- cesium manganese tribromide (#194): r2SCAN (remark: not the ground state) net moment m per formula unit 5.0 Bohr magnetons
- AlRu2Mn (#166): MS2 net moment m per formula unit 0.00 Bohr magnetons
- TiEuSiO5 (#15): r2SCAN net moment m per formula unit 7.00 Bohr magnetons
- iron(II) telluride (#194): PBEsol (remark: other calculations of this phase find no net moment) net moment m per formula unit 1.56 Bohr magnetons
- Hg4SO4 (#15): r2SCAN net moment m per formula unit 0.00 Bohr magnetons
- Ga4CoBa (#51): r2SCAN net moment m per formula unit 0.00 Bohr magnetons
- TlSe-type InGaTe2 (I4/mcm): r²SCAN+rVV10 net moment m per formula unit 0.00 Bohr magnetons
- LiTiPt2 (I4/mmm): r2SCAN net moment m per formula unit 0.00 Bohr magnetons
- CdCl2-type nickel(II) chloride (#166): rVV10 (remark: in its own antiferromagnetic order) net moment m per formula unit 0.00 Bohr magnetons
- WTi4CN4 (#156): PBE (remark: another spin order may be lower) net moment m per formula unit 1.02 Bohr magnetons
- AgCu3PO2 (#1): r²SCAN+rVV10 (remark: the magnetic order is undecided) net moment m per formula unit 0.00 Bohr magnetons
- MnCuSb6Te2 (P-3m1): PBE net moment m per formula unit 0.00 Bohr magnetons
- Sc3B3N (#166): PBEsol net moment m per formula unit 0.00 Bohr magnetons
- Be3Mn (#221): PBEsol net moment m per formula unit 0.90 Bohr magnetons
- Nb3ZrC4 (#221): r2SCAN net moment m per formula unit 0.00 Bohr magnetons
- CoNiPd2 (Pmm2): r2SCAN (remark: doubtful: it relaxed to a cell whose proportions differ from the given one's by over 8%; another spin order may be lower) net moment m per formula unit 3.38 Bohr magnetons
- IrRuO5 (#63): r²SCAN+rVV10 net moment m per formula unit 0.00 Bohr magnetons
- AuPd6Fe2 (#69): r2SCAN (remark: another spin order may be lower) net moment m per formula unit 8.45 Bohr magnetons
- Pt3Mn4 (R3): PBEsol (remark: not the ground state) net moment m per formula unit 14.63 Bohr magnetons
- Nb4NiGa (P4/mcc): r2SCAN net moment m per formula unit 0.00 Bohr magnetons
- IrCo5 (#123): HLE17 (remark: another spin order may be lower) net moment m per formula unit 9.75 Bohr magnetons
- Sn3Y4La2O2 (#139): r2SCAN net moment m per formula unit 1.23 Bohr magnetons
- Co2W (#71): rev-vdW-DF2 (remark: another spin order may be lower) net moment m per formula unit 0.75 Bohr magnetons
- AuNiRuV (#47): PBEsol net moment m per formula unit 0.24 Bohr magnetons